DFT results

KC3O4N3 (C2/m), chlorine substituting for oxygen, Wyckoff position 8j (0.19, 0.25, 0.69), chemical potentials set by the decomposition products by r2SCAN with HSE06 band edges (remark: further charges may be stable) → ΔEf(q = +1) with the Fermi energy at the VBM 0.77 eV, ΔEf(q = -1) with the Fermi energy at the VBM 2.72 eV
Al2O3 (Pbcn), interstitial Li, in the growth that favours it most by r2SCAN with HSE06 band edges (remark: further charges may be stable) → ΔEf(q = +1) with the Fermi energy at the VBM 0.86 eV
monoclinic As2Se3 (P21/c), P on Se's site, site 4e at 0.13 0.62 0.6, in the growth that favours it most by r2SCAN+rVV10 with HSE06 band edges (remark: further charges may be stable) → ΔEf(q = +1) with the Fermi energy at the VBM 0.28 eV, ΔEf(q = 0) with the Fermi energy at the VBM 1.17 eV, ΔEf(q = -1) with the Fermi energy at the VBM 1.96 eV
SrCaMgSbAs (Cmc21), O on Sb's site, in the growth that favours it most by r2SCAN+rVV10 with HSE06 band edges → ΔEf(q = +1) with the Fermi energy at the VBM 2.03 eV, ΔEf(q = 0) with the Fermi energy at the VBM 3.23 eV, ΔEf(q = -1) with the Fermi energy at the VBM 4.73 eV
BiIr2Ti2As (Pm), phosphorus substituting for arsenic, 1a position (0.99, 0, 0.51), optimal growth conditions for forming this defect by r2SCAN with HSE06 band edges → ΔEf(q = 0) with the Fermi energy at the VBM 0.46 eV
CaGeSiO5 (C2/c), lithium substituting for calcium, at the chemical potential limit most favorable to the defect by r2SCAN with HSE06 band edges (remark: further charges may be stable) → ΔEf(q = +1) with the Fermi energy at the VBM 2.62 eV, ΔEf(q = 0) with the Fermi energy at the VBM 1.63 eV, ΔEf(q = -1) with the Fermi energy at the VBM 3.17 eV
Be2SnGeAs4 (I-4), C on As's site, in the growth that favours it most by r2SCAN with HSE06 band edges → ΔEf(q = 0) with the Fermi energy at the VBM 2.68 eV, ΔEf(q = -1) with the Fermi energy at the VBM 2.71 eV
Cu2ScGaO4 (P-3m1), Sc vacancy, in the growth that favours it most by r2SCAN with HSE06 band edges (remark: further charges may be stable) → ΔEf(q = -2) with the Fermi energy at the VBM 5.40 eV, ΔEf(q = -3) with the Fermi energy at the VBM 6.51 eV
In2Se2S (C2/m), antisite sulfur on the selenium sublattice, Wyckoff position 4i (0.1, 0, 0.81), at the chemical potential limit that most favours the defect by r2SCAN+rVV10 with HSE06 band edges (remark: The perfect crystal gains by a distortion that a defect or a carrier set off in another calculation, so it is probably unstable at 0 K, and these numbers are for the undistorted form) → ΔEf(q = +2) with the Fermi energy at the VBM 0.69 eV, ΔEf(q = +1) with the Fermi energy at the VBM 0.04 eV, ΔEf(q = 0) with the Fermi energy at the VBM 0.07 eV
Zn2NaRbP2 (P-3m1), interstitial hydrogen, at the chemical potential limit most favorable to the defect by r2SCAN with HSE06 band edges (remark: further charges may be stable) → ΔEf(q = +1) with the Fermi energy at the VBM 0.64 eV, ΔEf(q = -1) with the Fermi energy at the VBM 2.08 eV
HgAg2GeTe2S2 (C2), vacancy on the tellurium sublattice, at the chemical potential limit most favorable to the defect by r2SCAN+rVV10 with HSE06 band edges → ΔEf(q = +2) with the Fermi energy at the VBM 0.80 eV, ΔEf(q = 0) with the Fermi energy at the VBM 1.36 eV
Ta6Sr3Si4O26 (P-62m), vacancy on the silicon sublattice, at the chemical potential limit most favorable to the defect by r2SCAN with HSE06 band edges → ΔEf(q = +3) with the Fermi energy at the VBM 0.92 eV, ΔEf(q = +2) with the Fermi energy at the VBM 2.49 eV, ΔEf(q = +1) with the Fermi energy at the VBM 4.29 eV, ΔEf(q = 0) with the Fermi energy at the VBM 6.08 eV, ΔEf(q = -1) with the Fermi energy at the VBM 8.39 eV
2H-SnS2 (P-3m1), oxygen substituting for sulfur, at the chemical potential limit most favorable to the defect by r2SCAN+rVV10 with HSE06 band edges → ΔEf(q = +2) with the Fermi energy at the VBM 0.67 eV, ΔEf(q = +1) with the Fermi energy at the VBM 0.66 eV, ΔEf(q = 0) with the Fermi energy at the VBM 0.71 eV
Ag2CdGeS4 (Pmn21), N on S's site, site 2a at 0 0.38 0.87, in the growth that favours it most by r2SCAN with HSE06 band edges → ΔEf(q = +1) with the Fermi energy at the VBM 3.47 eV, ΔEf(q = 0) with the Fermi energy at the VBM 3.07 eV, ΔEf(q = -1) with the Fermi energy at the VBM 3.87 eV
V3LaO9 (P2_1/m), vacancy on the vanadium sublattice, at (0.74, 0.25, 0.35), Wyckoff 2e, for the growth condition that minimizes the defect's E_f by r2SCAN with HSE06 band edges → ΔEf(q = +1) with the Fermi energy at the VBM 3.87 eV, ΔEf(q = 0) with the Fermi energy at the VBM 5.12 eV, ΔEf(q = -1) with the Fermi energy at the VBM 6.94 eV, ΔEf(q = -2) with the Fermi energy at the VBM 9.54 eV, ΔEf(q = -4) with the Fermi energy at the VBM 17.03 eV, ΔEf(q = -5) with the Fermi energy at the VBM 19.91 eV
β-Sb2O3, iron substituting for antimony, at the chemical potential limit most favorable to the defect by r2SCAN with HSE06 band edges (remark: further charges may be stable) → ΔEf(q = -1) with the Fermi energy at the VBM 2.97 eV, ΔEf(q = -2) with the Fermi energy at the VBM 5.88 eV